Computed values

| crystal | space group | method | N(E) within ~0.4 eV of E_F [states/eV per atom] |
|---|---|---|---|
| ordered Ba0.5Sr1.5YO3 | C2 | vdW-DF-cx | 0.228 |